With B3PW91, we obtain for intermetallic Na₄BaBi₂ in R3̄m a conventional cell volume (hexagonal axes) of 705.0 Å³ and a number of atoms in the cell of 21.
With WC, we obtain for Be₃ZnTe₂S₂ in Cmm2 a conventional cell volume of 309.1 Å³ and a number of atoms in the cell of 16.
Calculations on CrGe4 in Im-3m with GGA-PBEsol yield a conventional cell volume of 177.0 Å³, a number of formula units Z of 2 and a volume per atom of 17.70 Å³.
With HSE06, we obtain for intermetallic MgSc₂Ga in P4/mmm a conventional cell volume (Z = 1) of 82.10 Å³.
Calculations on Sb₄O₄SeS in Pm with HSE06+D3(BJ) yield a conventional cell volume (Z = 1) of 202.3 Å³.
With r²SCAN, we obtain for suolunite (Ca₂Si₂O₅(OH)₂·H₂O) a conventional cell volume of 1312 Å³, a number of atoms in the cell of 128 and a volume per atom of 10.25 Å³.
Calculations on AgGaTe2 in R3m with r²SCAN yield a conventional cell volume (hexagonal axes, Z = 3) of 375.9 Å³.
With revPBE, we obtain for intermetallic RuAg in P6̄m2 a conventional cell volume (Z = 1) of 32.23 Å³.
With r²SCAN+U+rVV10, we obtain for iron chromium bromide (Fe₂CrBr₆) in P2₁/c a conventional cell volume of 460.6 Å³ and a number of formula units Z of 2.
Calculations on CsLaSTe in R3m with r²SCAN yield a conventional cell volume (hexagonal axes, Z = 3) of 455.4 Å³.
Calculations on TaSbS₅ in I4mm with GGA-PBE yield a conventional cell volume of 488.3 Å³ and a number of formula units Z of 2.
With AM05, we obtain for BaSr₂CaSe₂S₂ in P2/m a conventional cell volume of 232.4 Å³, a number of atoms in the cell of 8 and a volume per atom of 29.05 Å³.
Calculations on zirconium tin fluoride (ZrSnF₈) in Cmmm with r²SCAN+rVV10 yield a conventional cell volume of 257.4 Å³ and a number of formula units Z of 2.
With SevenNet-0 (machine-learned potential), we obtain for cadmium mercury oxide (Cd₄HgO₅) in I4/m a conventional cell volume of 279.0 Å³ and a number of formula units Z of 2.
With r²SCAN, we obtain for Rb₅ClI₄ in Immm a conventional cell volume of 954.5 Å³ and a number of formula units Z of 2.
With r²SCAN+SOC, we obtain for intermetallic Sc₃IrGa₅ in P6̄2m a conventional cell volume (Z = 1) of 156.2 Å³ and a volume per atom of 17.36 Å³.
With PET-OMAD-S (machine-learned potential), we obtain for PbSnO3 in R-3 (remark: doubtful: it relaxed to a cell whose proportions differ from the given one's by over 8%) a conventional cell volume (hexagonal axes) of 491.8 Å³ and a number of atoms in the cell of 30.
With LDA, we obtain for zirconium tungsten nitride (ZrWN) in Cm a conventional cell volume (18 atoms) of 239.8 Å³.
Calculations on indium aluminum gallium phosphide (In₂AlGa₃P₆) in P1 with SOGGA11 yield a conventional cell volume (Z = 1) of 266.0 Å³ and a volume per atom of 22.16 Å³.
With r²SCAN+SOC, we obtain for L12 TiPt3 in Pm-3m a conventional cell volume of 60.18 Å³ and a number of formula units Z of 1.
Calculations on intermetallic Cd₃ZnIn₂ in P4/mmm with PET-OMat-S (machine-learned potential) (remark: doubtful: it relaxed to a cell whose proportions differ from the given one's by over 8%) yield a conventional cell volume of 140.4 Å³, a number of formula units Z of 1 and a volume per atom of 23.41 Å³.
With PBE+U, we obtain for lithium chromium oxide (LiCr₇O₁₂) in Im3̄ a conventional cell volume (40 atoms) of 409.2 Å³.
Calculations on Cu2AgZn in Pm with BEEF-vdW yield a conventional cell volume of 58.12 Å³ and a number of formula units Z of 1.
With EAM (force field), we obtain for omega-phase Ti a conventional cell volume of 54.32 Å³ and a number of atoms in the cell of 3.
Calculations on intermetallic NiAl₃ in Pmmm with GGA-PBEsol yield a conventional cell volume of 55.43 Å³ and a number of atoms in the cell of 4.
Calculations on strontium rhodium antimonide (SrRh₆Sb₄) in P6̄m2 with r²SCAN yield a conventional cell volume (Z = 1) of 202.7 Å³ and a volume per atom of 18.43 Å³.
With EAM (force field), we obtain for W3Cu in Immm (remark: doubtful: it relaxed to a cell whose proportions differ from the given one's by over 8%) a conventional cell volume of 122.9 Å³ and a number of formula units Z of 2.
With GGA-PBEsol, we obtain for Sr2YAgF8 in I4/mmm a conventional cell volume of 359.7 Å³ and a number of formula units Z of 2.
With HISS, we obtain for CdAl₄Sb₄S in R3m a conventional cell volume (hexagonal axes, 30 atoms) of 847.6 Å³.
Calculations on potassium lithium niobium sulfide (KLiNb₂S₆) in R3 with r²SCAN yield a conventional cell volume (hexagonal axes) of 777.6 Å³, a number of atoms in the cell of 30 and a volume per atom of 25.92 Å³.
With r²SCAN+rVV10, we obtain for TlIn2UBr8 in P2/m a conventional cell volume of 435.8 Å³, a number of formula units Z of 1 and a volume per atom of 36.32 Å³.
Calculations on calcium ruthenium tin oxide (Ca₂RuSnO₆) in P4/mmm with GGA-PBE yield a conventional cell volume (10 atoms) of 127.3 Å³.